- Sc2NbB6 (space group P6/mmm): HSE03 D(E) averaged from about 0.4 eV below to about 0.4 eV above EF 0.149 states/eV per atom
- Nb3VW2 (space group P3m1): HSE06 D(E) averaged from about 0.4 eV below to about 0.4 eV above EF 0.785 states/eV per atom, maximum phonon frequency at Γ (simulation cell) 277.1 cm-1, formation energy referenced to the P-3m1 phases of V2W and Nb2W 34.96 meV atom⁻¹
- In3PAs2 (space group P-3m1), neutral point defect v_In (next to 6 As), 24-atom supercell: r²SCAN D(E) averaged from about 0.4 eV below to about 0.4 eV above EF 0.509 states/eV per atom
- Sn2Si5C4Ge3 (space group Cm), point defect P_Ge (next to 4 Si), dopant: P, 16.7%: vdW-DF3-opt2 D(E) averaged from about 0.4 eV below to about 0.4 eV above EF 0.201 states/eV per atom
- GaAlTiCd (space group Pmmm), 3/3 superlattice: GGA-PBEsol D(E) averaged from about 0.4 eV below to about 0.4 eV above EF 0.393 states/eV per atom, Poisson's ratio (Voigt–Reuss–Hill average) 0.247, isotropic aggregate VP 5.423 km s⁻¹, aggregate shear-wave velocity VS 3.143 km s⁻¹, θD^el 408.6 K
- ZnIrY (space group P31m), point defect Sc_Y, on 1 of 9 sublattice sites: HSE12 D(E) averaged from about 0.4 eV below to about 0.4 eV above EF 0.355 states/eV per atom
- Pt2TiS2Se4 (space group P-3m1), point defect I_Se (site 1 of 2), on 1 of 16 sublattice sites: HSE06+D3(BJ) D(E) averaged from about 0.4 eV below to about 0.4 eV above EF 0.340 states/eV per atom
- Sc5AsTe5 (space group C2/m): LDA D(E) averaged from about 0.4 eV below to about 0.4 eV above EF 0.415 states/eV per atom
- Mn2Al (space group I4/mmm), Re substituting for Mn, 1 in 18: optB88-vdW D(E) averaged from about 0.4 eV below to about 0.4 eV above EF 0.818 states/eV per atom
- TaSi2 (space group P3212), vanadium substituting for silicon, on 1 of 18 sublattice sites: HSE06 D(E) averaged from about 0.4 eV below to about 0.4 eV above EF 0.265 states/eV per atom
- CoIr2Mo (space group Cmcm), point defect Rh_Co, on 1 of 8 sublattice sites: GGA-PBEsol D(E) averaged from about 0.4 eV below to about 0.4 eV above EF 0.814 states/eV per atom
- ZnZr2N (space group C2/m): r2SCAN+SOC D(E) averaged from about 0.4 eV below to about 0.4 eV above EF 0.440 states/eV per atom
- AlTi5 (space group Cmmm): GGA-PBEsol D(E) averaged from about 0.4 eV below to about 0.4 eV above EF 1.259 states/eV per atom
- Sn2NbS6 (space group C2/m): r2SCAN-L D(E) averaged from about 0.4 eV below to about 0.4 eV above EF 0.283 states/eV per atom
- NbMoC2 (space group P-62m): OFR2 D(E) averaged from about 0.4 eV below to about 0.4 eV above EF 0.579 states/eV per atom, formation energy referenced to the P-6m2 phases of MoC and NbC 8.134 meV atom⁻¹
- W4NbZr (space group F-43m), neutral point defect v_W, 24-atom supercell: LDA D(E) averaged from about 0.4 eV below to about 0.4 eV above EF 0.688 states/eV per atom
- V2W2S5Se3 (space group P3m1), point defect Al_W (site 2 of 2), on 1 of 6 sublattice sites: r2SCAN+D3(BJ) D(E) averaged from about 0.4 eV below to about 0.4 eV above EF 0.305 states/eV per atom, spin polarization around the Fermi energy -19.62 %, total spin moment ms of the cell 5.743 μB, largest on-site spin moment 0.992 μB
- In3Zr5 (space group Cmmm): HSE12 D(E) averaged from about 0.4 eV below to about 0.4 eV above EF 0.586 states/eV per atom, polycrystalline shear modulus in the Voigt-Reuss-Hill approximation 48.05 GPa, Young's modulus (Voigt–Reuss–Hill average) 124.0 GPa, Poisson's ratio (Voigt–Reuss–Hill average) 0.290
- Mo5WN3 (space group P3m1), neutral point defect v_Mo (site 1 of 5), 36-atom supercell: BEEF-vdW D(E) averaged from about 0.4 eV below to about 0.4 eV above EF 0.614 states/eV per atom
- Ta4AuC2P (space group P-6m2), neutral Au vacancy, 32-atom cell: OFR2 D(E) averaged from about 0.4 eV below to about 0.4 eV above EF 0.400 states/eV per atom
- TaIr4Al5 (space group P4/mmm), In substituting for Al (site 2 of 3), 1 in 20: r²SCAN D(E) averaged from about 0.4 eV below to about 0.4 eV above EF 0.246 states/eV per atom
- 2Ha-TaSe2, point defect Sb_Se, on 1 of 16 sublattice sites: r2SCAN+rVV10 (remark: doubtful: the cells may differ in a second way, such as a distortion that only some of them made, so their differences needn't come from the stated change) D(E) averaged from about 0.4 eV below to about 0.4 eV above EF 0.616 states/eV per atom
- Pd3TiSr2As4 (space group P-4m2), neutral point defect Ti_Pd (5-fold site), 40-atom supercell: vdW-DF3-opt2 D(E) averaged from about 0.4 eV below to about 0.4 eV above EF 0.549 states/eV per atom
- Pd3InAs (space group P1): rev-vdW-DF2 D(E) averaged from about 0.4 eV below to about 0.4 eV above EF 0.393 states/eV per atom